| crystal | symmetry | theory | remark | result |
|---|---|---|---|---|
| Cu₂HgS₃SeSi | Cm | HSE06 + spin-orbit coupling | - | thermoelectric power of the undoped crystal along its lowest-resistivity direction at 900 K -471 μV K⁻¹; zero-doping Seebeck coefficient at 900 K in the second most conductive principal direction -479 μV K⁻¹; intrinsic thermopower along the third most conductive direction at 900 K -434 μV K⁻¹ |
| orthorhombic PdS₂ | - | r2SCAN + spin-orbit coupling | The undoped crystal's own electrons and holes change the coefficient by 10 μV/K or more up to 10¹⁹ per cm³ at 300 K, up to 10²⁰ at 600 K and up to 10²⁰ at 900 K, and the second set's often at heavier doping and lower temperature too. Those values, of which some even have their sign reversed, hang on the gap, and on giving electrons and holes the same relaxation time. r2SCAN usually makes a gap too narrow. HSE06 gives these bands a gap of 0.86 eV | Seebeck coefficient α at 300 K without doping -52 μV K⁻¹; Seebeck coefficient α at 600 K without doping -33 μV K⁻¹; Seebeck coefficient α at 900 K without doping -22 μV K⁻¹ |
| stannite-type Cu₂GeTe₄Zn | - | r2SCAN + spin-orbit coupling | The undoped crystal's own electrons and holes change the coefficient by 10 μV/K or more up to 10²⁰ per cm³ at 300 K, up to 10²⁰ at 600 K and up to 10²⁰ at 900 K, and the second set's often at heavier doping and lower temperature too. Those values, of which some even have their sign reversed, hang on the overlap, and on giving electrons and holes the same relaxation time. r2SCAN can close a real gap. HSE06 gives these bands a gap of 0.22 eV | Seebeck coefficient α at 300 K without doping -5 μV K⁻¹; Seebeck coefficient α at 600 K without doping -8 μV K⁻¹; Seebeck coefficient α at 900 K without doping -3 μV K⁻¹ |
| MgNi₂Sb₂Ti | I-42d | r2SCAN + spin-orbit coupling | The undoped crystal's own electrons and holes change the coefficient by 10 μV/K or more up to 10¹⁹ per cm³ at 600 K and up to 10²⁰ at 900 K, and the second set's often at heavier doping and lower temperature too. Those values hang on the gap, and on giving electrons and holes the same relaxation time. HSE06 gives these bands a gap of 0.54 eV | undoped a-axis Seebeck coefficient at 300 K -115 μV K⁻¹; undoped a-axis Seebeck coefficient at 600 K -28 μV K⁻¹; undoped a-axis Seebeck coefficient at 900 K 22 μV K⁻¹; intrinsic Seebeck coefficient along the c axis at 300 K 717 μV K⁻¹; intrinsic Seebeck coefficient along the c axis at 600 K 357 μV K⁻¹; intrinsic Seebeck coefficient along the c axis at 900 K 246 μV K⁻¹ |
| NaNbO2 | P63/mmc | r2SCAN + spin-orbit coupling | - | Seebeck coefficient α at 900 K without doping 394 μV K⁻¹ |
| AgCa₂Si₃ | Fmmm | r2SCAN + spin-orbit coupling | The undoped crystal's own electrons and holes change the coefficient by 10 μV/K or more up to 10²¹ per cm³ at 300 K, up to 10²¹ at 600 K and up to 10²¹ at 900 K, and the second set's often at heavier doping and lower temperature too. Those values, of which some even have their sign reversed, hang on the overlap, and on giving electrons and holes the same relaxation time. r2SCAN can close a real gap. HSE06 gives these bands no gap | undoped a-axis Seebeck coefficient at 300 K -4 μV K⁻¹; undoped a-axis Seebeck coefficient at 600 K -12 μV K⁻¹; undoped a-axis Seebeck coefficient at 900 K -22 μV K⁻¹; Seebeck coefficient along b at zero doping and T = 300 K 6 μV K⁻¹; Seebeck coefficient along b at zero doping and T = 600 K 12 μV K⁻¹; Seebeck coefficient along b at zero doping and T = 900 K 17 μV K⁻¹ |
| rocksalt LuN | - | r2SCAN + spin-orbit coupling | The undoped crystal's own electrons and holes change the coefficient by 10 μV/K or more up to 10¹⁹ per cm³ at 300 K, up to 10²⁰ at 600 K and up to 10²⁰ at 900 K, and the second set's often at heavier doping and lower temperature too. Those values, of which some even have their sign reversed, hang on the gap, and on giving electrons and holes the same relaxation time. r2SCAN usually makes a gap too narrow | Seebeck coefficient α at 300 K without doping -171 μV K⁻¹; Seebeck coefficient α at 600 K without doping -111 μV K⁻¹; Seebeck coefficient α at 900 K without doping -88 μV K⁻¹ |
| B₂GeRh₅Sc₂ | P4/mbm | r2SCAN + spin-orbit coupling | The undoped crystal's own electrons and holes change the coefficient by 10 μV/K or more up to 10²¹ per cm³ at 300 K, up to 10²¹ at 600 K and up to 10²¹ at 900 K, and the second set's often at heavier doping and lower temperature too. Those values, of which some even have their sign reversed, hang on the overlap, and on giving electrons and holes the same relaxation time. r2SCAN can close a real gap. HSE06 gives these bands no gap | Seebeck coefficient α at 300 K without doping -13 μV K⁻¹; Seebeck coefficient α at 600 K without doping -24 μV K⁻¹; Seebeck coefficient α at 900 K without doping -34 μV K⁻¹ |
| AuKTe | P6₃/mmc | r2SCAN + spin-orbit coupling | The undoped crystal's own electrons and holes change the coefficient by 10 μV/K or more up to 10²⁰ per cm³ at 300 K, up to 10²⁰ at 600 K and up to 10²⁰ at 900 K, and the second set's often at heavier doping and lower temperature too. Those values, of which some even have their sign reversed, hang on the overlap, and on giving electrons and holes the same relaxation time. r2SCAN can close a real gap | undoped a-axis Seebeck coefficient at 300 K -52 μV K⁻¹; undoped a-axis Seebeck coefficient at 600 K -65 μV K⁻¹; undoped a-axis Seebeck coefficient at 900 K -61 μV K⁻¹; intrinsic Seebeck coefficient along the c axis at 300 K 99 μV K⁻¹; intrinsic Seebeck coefficient along the c axis at 600 K 109 μV K⁻¹; intrinsic Seebeck coefficient along the c axis at 900 K 118 μV K⁻¹ |
| Pd₄Sb₄TiZr₂ | I-42m | r2SCAN + spin-orbit coupling | The undoped crystal's own electrons and holes change the coefficient by 10 μV/K or more up to 10¹⁸ per cm³ at 600 K and up to 10¹⁹ at 900 K, and the second set's often at heavier doping and lower temperature too. Those values hang on the gap, and on giving electrons and holes the same relaxation time. HSE06 gives these bands a gap of 0.79 eV | Seebeck coefficient α at 300 K without doping 258 μV K⁻¹; Seebeck coefficient α at 600 K without doping 99 μV K⁻¹; Seebeck coefficient α at 900 K without doping 43 μV K⁻¹ |
| AlSb | P4₂/mnm | HSE06 + spin-orbit coupling | - | undoped a-axis Seebeck coefficient at 600 K -337 μV K⁻¹; undoped a-axis Seebeck coefficient at 900 K -237 μV K⁻¹; intrinsic Seebeck coefficient along the c axis at 600 K -448 μV K⁻¹; intrinsic Seebeck coefficient along the c axis at 900 K -359 μV K⁻¹ |
| Cu₂MgRh₄S₈ | R-3m | HSE06 + spin-orbit coupling | - | Seebeck coefficient α at 600 K without doping -598 μV K⁻¹; Seebeck coefficient α at 900 K without doping -432 μV K⁻¹ |